First-principles data

r²SCAN gives RuAl (R-3m) a cell volume (hexagonal axes, 6 atoms) of 79.58 Å³. PBE gives cubic IrCoCuAl (F-43m) a cell volume of 203.7 Å³ and a number of formula units Z of 4. MACE-MPA-0 (machine-learned potential) gives orthorhombic Li2TiSe3 (Imm2) a cell volume of 315.0 Å³ and a number of formula units Z of 2. r2SCAN+rVV10 gives monoclinic ZrMo2O8 (zirconium molybdate) (C2/m) a cell volume of 314.2 Å³ and a number of formula units Z of 2. r²SCAN predicts that half-Heusler HfPtPb has a cell volume of 265.3 Å³ and a number of atoms in the cell of 12. MACE-MPA-0 (machine-learned potential) predicts that orthorhombic CaPbO3 (calcium metaplumbate) (Pnma) has a cell volume (Z = 4) of 282.6 Å³ and a volume per atom of 14.13 Å³. PBEsol gives monoclinic La3Te2O (C2/m) a cell volume of 316.2 Å³ and a number of atoms in the cell of 12. r2SCAN+rVV10 predicts that K3TaTe4 (I-43m) has a cell volume (Z = 2) of 605.3 Å³. PET-OMat-S (machine-learned potential) predicts that orthorhombic Sn2GeSi (Pmm2) has a cell volume (4 atoms) of 115.4 Å³. r²SCAN gives monoclinic SbAsF6 (Pm) a cell volume of 133.3 Å³ and a number of formula units Z of 1. PBE gives tetragonal ZrGeAs (P4/nmm) a cell volume (Z = 2) of 114.7 Å³ and a volume per atom of 19.11 Å³. HSE06+D3 gives monoclinic C7H4BrNSe (P21) a cell volume of 379.7 Å³ and a number of atoms in the cell of 28. r²SCAN predicts that monoclinic BaSrSb2As2 (Pm) has a cell volume of 186.2 Å³, a number of formula units Z of 1 and a volume per atom of 31.04 Å³. PET-OMAD-S (machine-learned potential) predicts that monoclinic PbCdS2O6 (Pm) has a cell volume of 134.5 Å³, a number of atoms in the cell of 10 and a volume per atom of 13.45 Å³. HSE06 predicts that triclinic NaLi5(CO3)3 (P1) has a cell volume (18 atoms) of 178.7 Å³. r2SCAN+rVV10 predicts that monoclinic CuInSe2 (copper indium diselenide) (P2/m) has a cell volume (24 atoms) of 575.5 Å³. r²SCAN gives Pb2CdS2Se (Imm2) a cell volume of 306.2 Å³ and a number of formula units Z of 2. PBEsol predicts that tetragonal SrCaTe2 (P4/mmm) has a cell volume (4 atoms) of 134.9 Å³ and a volume per atom of 33.72 Å³. r2SCAN+rVV10 predicts that triclinic C14H14O2 (P-1) has a cell volume (Z = 2) of 509.4 Å³ and a volume per atom of 8.490 Å³. HSE06 gives trigonal AgAu2Cu9 (P-3m1) a cell volume of 161.2 Å³ and a number of formula units Z of 1. SevenNet-0 (machine-learned potential) predicts that triclinic Zn3CdSn4As6Sb2 (P1) has a cell volume of 456.4 Å³ and a number of atoms in the cell of 16. PBEsol predicts that tetragonal HoAgTe2 (P-421m) has a cell volume (Z = 2) of 226.6 Å³. revPBE predicts that tetragonal LuNbO4 (lutetium niobate) (P-4m2) has a cell volume (6 atoms) of 71.49 Å³ and a volume per atom of 11.91 Å³. PBE predicts that tetragonal GaAl6Sb7 (I-4m2) has a cell volume of 851.1 Å³ and a number of formula units Z of 2. HSE06 predicts that orthorhombic Mg2Pb3Se4Te (Imm2) has a cell volume (Z = 2) of 706.4 Å³. LDA gives orthorhombic iridium monosilicide a cell volume of 111.4 Å³ and a number of formula units Z of 4. r²SCAN predicts that monoclinic Rh4Al13 (C2/m) has a cell volume of 1575 Å³ and a number of formula units Z of 6. PBEsol gives tetragonal WCo3Al2 (P4/mmm) a cell volume (Z = 1) of 70.12 Å³. r²SCAN gives orthorhombic MgPt4Cu (Cmmm) a cell volume of 176.0 Å³ and a number of formula units Z of 2. r²SCAN gives hexagonal HgZnSe2 (P63mc) a cell volume (8 atoms) of 207.6 Å³. MACE-MPA-0 (machine-learned potential) gives orthorhombic Mg2Ni2Al (Immm) a cell volume of 155.7 Å³, a number of atoms in the cell of 10 and a volume per atom of 15.57 Å³. PBEsol predicts that A15 vanadium-gallium has a cell volume of 105.3 Å³ and a number of formula units Z of 2.